First-principles data

1. Sc5TiNi6 in Immm: DFT-r2SCAN L* 67, colour parameter a* 6, b* coordinate in CIELAB colour space -3, chroma (C*_ab) 7
2. Sc6BiP2S3 in C2/m: DFT-r2SCAN L* 64, colour parameter a* 0.00, b* coordinate in CIELAB colour space -2, chroma (C*_ab) 2
3. Sc4Te5Se in C2/m: r²SCAN+rVV10 L* 71, colour parameter a* -3, b* coordinate in CIELAB colour space 12, chroma (C*_ab) 12
4. Ca4MgPd3 in I4/mcm: DFT-r2SCAN L* 81, colour parameter a* 1, b* coordinate in CIELAB colour space 12, chroma (C*_ab) 12
5. BiMgO3 in Pnma: DFT-r2SCAN L* 54, colour parameter a* -2, b* coordinate in CIELAB colour space 1, chroma (C*_ab) 2
6. Hf3Nb2In3 in Immm: DFT-r2SCAN L* 80, colour parameter a* -1, b* coordinate in CIELAB colour space 4, chroma (C*_ab) 4
7. AuTi4S8 in F-43m: DFT-r2SCAN L* 66, colour parameter a* -3, b* coordinate in CIELAB colour space 6, chroma (C*_ab) 7
8. Ti4Co5Ni in P4/mmm: DFT-r2SCAN L* 77, colour parameter a* 0.00, b* coordinate in CIELAB colour space -3, chroma (C*_ab) 3
9. ZrNiCuAl in F-43m: DFT-r2SCAN L* 70, colour parameter a* 6, b* coordinate in CIELAB colour space -4, chroma (C*_ab) 7
10. Zr6Zn23As in Fm-3m: DFT-r2SCAN L* 77, colour parameter a* 0.00, b* coordinate in CIELAB colour space 1, chroma (C*_ab) 1
11. BaSr2Pd2 in Cmc21: r²SCAN+rVV10 L* 73, colour parameter a* -1, b* coordinate in CIELAB colour space 4, chroma (C*_ab) 4
12. Pd3Au in I4/mmm: DFT-r2SCAN L* 85, colour parameter a* 0.00, b* coordinate in CIELAB colour space 5, chroma (C*_ab) 5
13. Y9Mg5Pt4 in P4/mmm: DFT-r2SCAN L* 76, colour parameter a* 2, b* coordinate in CIELAB colour space 2, chroma (C*_ab) 3
14. Ta3Mo2Au in P4/mmm: DFT-r2SCAN L* 81, colour parameter a* 0.00, b* coordinate in CIELAB colour space 4, chroma (C*_ab) 4
15. Y2ScGe2 in P4/mbm: DFT-r2SCAN L* 73, colour parameter a* -1, b* coordinate in CIELAB colour space 1, chroma (C*_ab) 2
16. Zr4GaC2P in P-6m2: DFT-r2SCAN L* 72, colour parameter a* 0.00, b* coordinate in CIELAB colour space 1, chroma (C*_ab) 1
17. Sr2Ca2Pd15 in R-3m: DFT-r2SCAN L* 80, colour parameter a* 0.00, b* coordinate in CIELAB colour space 4, chroma (C*_ab) 4
18. BaAu2Ge2 in I4/mmm: DFT-r2SCAN L* 75, colour parameter a* -2, b* coordinate in CIELAB colour space -3, chroma (C*_ab) 4
19. SrMg2Au4Al in R-3m: DFT-r2SCAN L* 84, colour parameter a* 2, b* coordinate in CIELAB colour space -6, chroma (C*_ab) 6
20. NbPdSi in Pnma: DFT-r2SCAN L* 78, colour parameter a* -2, b* coordinate in CIELAB colour space 2, chroma (C*_ab) 3
21. Mg2TcGa3 in R-3m: DFT-r2SCAN L* 72, colour parameter a* 2, b* coordinate in CIELAB colour space -2, chroma (C*_ab) 3
22. HgGaSbTe in R3m: r²SCAN+rVV10 L* 69, colour parameter a* 2, b* coordinate in CIELAB colour space 3, chroma (C*_ab) 3
23. SrCaCu10 in Pmmm: DFT-r2SCAN L* 83, colour parameter a* 0.00, b* coordinate in CIELAB colour space 6, chroma (C*_ab) 6
24. Y3Au2Zn2Si4 in Immm: DFT-r2SCAN L* 74, colour parameter a* 1, b* coordinate in CIELAB colour space 1, chroma (C*_ab) 1
25. SrRh2Sb2 in C2/m: DFT-r2SCAN L* 74, colour parameter a* -1, b* coordinate in CIELAB colour space 5, chroma (C*_ab) 5
26. Au6GeBi2 in P-3m1: DFT-r2SCAN L* 84, colour parameter a* 1, b* coordinate in CIELAB colour space -1, chroma (C*_ab) 1
27. Rh2PtGe4 in C2/m: DFT-r2SCAN L* 76, colour parameter a* 1, b* coordinate in CIELAB colour space 2, chroma (C*_ab) 3
28. Sr2Ag4InGa3 in P-4m2: DFT-r2SCAN L* 88, colour parameter a* -3, b* coordinate in CIELAB colour space 7, chroma (C*_ab) 8
29. LaScPt2Si2 in P-3m1: DFT-r2SCAN L* 72, colour parameter a* -3, b* coordinate in CIELAB colour space 2, chroma (C*_ab) 4
30. Y2Mg3Cu in R-3m: DFT-r2SCAN L* 79, colour parameter a* 6, b* coordinate in CIELAB colour space 11, chroma (C*_ab) 12
31. Hf4Mn3Ru in P4/mmm: DFT-r2SCAN L* 75, colour parameter a* 1, b* coordinate in CIELAB colour space -3, chroma (C*_ab) 3
32. HfFeIr in Imma: DFT-r2SCAN L* 80, colour parameter a* 1, b* coordinate in CIELAB colour space 0.00, chroma (C*_ab) 1